With r2SCAN+rVV10, we obtain for Sn4Te5 [P-3m1] a volume of 31.8 Å³ per atom.

With r²SCAN, we obtain for disodium disilicate [P21/c] an electron mass (at 2° from the normal to the ab plane) of 0.50 m_e and an electron mass (across that direction) of 0.51 m_e.

Experiment gives NaNbO3 (rhombic, Pbcm) a formation enthalpy of -1325 kJ/mol (298 K). Calculations on T1-phase sodium metaniobate with GGA-PBEsol (remark: doubtful) yield a formation energy of -2.60 eV per atom.

With HSE, we obtain for LiSi2N3 [Cmc21] an electronic permittivity of 3.95, a lowest optical vibration at Γ of 267 cm⁻¹ and a highest vibration at Γ, with the longitudinal shift of 1235 cm⁻¹.